Calculated properties

With r2SCAN meta-GGA, we obtain for CsCl-type NdTl a strongest Raman line efficiency of 0 ×10⁻⁹ per cm per sr and a total Raman efficiency of 0 ×10⁻⁹ per cm per sr.